Calculated properties

Y4GeN3 (space group No. 194)
functional: DFT (r2SCAN)
imaginary part of the dielectric constant due to interband transitions at 0.5 eV: 26
imaginary part of the dielectric constant due to interband transitions at 0.75 eV: 24
imaginary part of the dielectric constant due to interband transitions at 1 eV: 25
imaginary part of the dielectric constant due to interband transitions at 1.25 eV: 19
imaginary part of the dielectric constant due to interband transitions at 1.5 eV: 14
imaginary part of the dielectric constant due to interband transitions at 2 eV: 6.3

ErAgTe2 (space group No. 113)
functional: r2SCAN+rVV10
bulk modulus B: 50 GPa

Ba3Bi2O6 (space group I4/mmm), electrons
functional: HSE06+SOC
maximum PF/τ at 300 K: 19 ×10¹⁰ W/(m K² s)
maximum PF/τ at 600 K: 29 ×10¹⁰ W/(m K² s)
maximum PF/τ at 900 K: 35 ×10¹⁰ W/(m K² s)

Lu2WO6 (space group No. 19), Lu vacancy defect, site 4a: 0.01 0.1 0.47
functional: r2SCAN with HSE06 band edges
remark: further charges may be stable
ZPL (e⁻ capture at q = -2): 2.93 eV
lattice relaxation energy for electron capture by the -2 charge state: 1.30 eV
mean phonon energy of the q → q − 1 electron-capture transition with q = -2: 51 meV
lower-bound estimate of the Huang–Rhys parameter S for electron trapping in charge state -2: 25.5
classical electron capture barrier for charge state -2: 0.51 eV
free-to-bound emission peak (radiative electron capture, initial q = -2): 1.63 eV

scheelite-type TmVO4
functional: DFT (r2SCAN)
remark: 4f levels left out
energy above hull (E_hull): 22 meV atom⁻¹
volumetric mass density: 6.94 g cm⁻³

Mg14Ti7O12N9 (space group P3m1)
functional: DFT (r2SCAN)
energy width ΔE of the transparent range above the lowest plasmon resonance: 0.50 eV
hyperbolic bandwidth: 0.22 eV
chroma C*: 17
CIELAB L*: 33
CIELAB a*: 2
b* (yellowness/blueness): -17

HfSbS4 (space group C2/m)
functional: r2SCAN+D3(BJ)
formation energy from the elements: -1.06 eV per atom

Gd3ZnAlS7 (space group No. 173)
functional: DFT (r2SCAN)
remark: without LO-TO splitting
highest phonon wavenumber at q = 0 (without LO–TO splitting): 466 cm-1

K3Dy2HoS6 (space group C2/m)
functional: r2SCAN+rVV10
shortest Ho–S bond length: 2.74 angstrom
shortest Dy–S bond length: 2.75 angstrom
shortest K–S bond length: 3.16 angstrom

KAsOF4 (space group P21/c), holes
functional: r2SCAN+SOC
remark: The holes are so heavy that they may hop rather than move in bands, which the calculation assumes
Seebeck coefficient α for a doping density of 1e+18/cm³ at 900 K: 826 μV K⁻¹
Seebeck coefficient α for a doping density of 1e+19/cm³ at 900 K: 627 μV K⁻¹
Seebeck coefficient α for a doping density of 1e+20/cm³ at 900 K: 429 μV K⁻¹
Seebeck coefficient α for a doping density of 1e+21/cm³ at 900 K: 229 μV K⁻¹

Nb2MoTe2Se4 (space group R3m)
functional: r2SCAN+rVV10
formation energy from the elements: -0.77 eV per atom

Cu2NiF5 (space group No. 63), absolute temperature 300 K
functional: r2SCAN+U
third-order anharmonic force in classically sampled thermal configurations as a percent of the harmonic force: 27
percent 4-phonon contribution to τ⁻¹ of heat-carrying phonons: 16
tunnelling contribution as a percentage of thermal conductivity: 19

La4PdAg3 (space group No. 25), (001) plane strained biaxially by +1.5%
functional: DFT (PBEsol)
volume: 27.0 Å^3/atom

MgBe2S3 (space group No. 9), Li replacing Be, site 4a: 0.5 0.24 0.99
functional: r2SCAN with HSE06 band edges
remark: further charges may be stable
(0/-) defect level above the top of the valence band: 0.93 eV
(0/-) defect level below the bottom of the conduction band: 3.19 eV

stannite Cu2ZnGeSe4 (space group I-42m), Ti substituting for Ge, 1 in 4
functional: TM
remark: doubtful: it includes the strain energy of another functional's geometry
substitution energy E_sub: -1.73 eV

NaLiZn2F8 (space group No. 12)
functional: DFT (r2SCAN)
electron effective mass m*: 8.70 mₑ

K6NpO6 (space group No. 148)
functional: DFT (r2SCAN)
magnetic moment: 0.08 Bohr magnetons per atom

EuCr(PO4)2 (space group No. 15)
functional: r2SCAN+U
ρλ along the worst axis: 487 ×10⁻¹⁶ Ω m²
current spin polarisation P: 100 %

Hf2MoCo (space group Fm-3m)
functional: DFT (r2SCAN)
Co spin moment magnitude (with SOC): 1.08 μB

K2PbBr4 (space group No. 65)
functional: r2SCAN+rVV10
volume: 39.0 Å^3/atom

Zn3BeSe4 (space group I-42m)
functional: DFT (r2SCAN)
largest longitudinal component of the piezoelectric stress tensor in any direction: 0.04 C/m2
longitudinal piezoelectric d constant maximised over direction: 0.4 pC/N
largest shear piezoelectric modulus d: 0.9 pC/N
absolute value of the hydrostatic piezoelectric charge coefficient: 0.0 pC/N
largest longitudinal piezoelectric voltage constant: 5.4 mV m/N
maximum piezoelectric coupling k² for the thickness mode: 0.0 %

Cd4ZnO5 (space group I4), electrons
functional: HSE06+SOC
Seebeck coefficient α for a doping density of 1e+18/cm³ at 300 K: -272 μV K⁻¹
Seebeck coefficient α for a doping density of 1e+19/cm³ at 300 K: -105 μV K⁻¹
Seebeck coefficient α for a doping density of 1e+20/cm³ at 300 K: -27 μV K⁻¹

Hf3Nb2Sn3 (space group P63/mcm)
functional: DFT (r2SCAN)
volume-specific absorption cross-section σ_abs/V of a small sphere in H₂O (400–700 nm): 14 μm²/μm³
volume-specific absorption cross-section σ_abs/V of a small sphere in H₂O (700–1350 nm): 4.4 μm²/μm³

VSbO3 (space group No. 62)
functional: r2SCAN+U
volumetric mass density: 6.21 g cm⁻³
formation energy ΔE_cp relative to the most competing phases: 174 meV atom⁻¹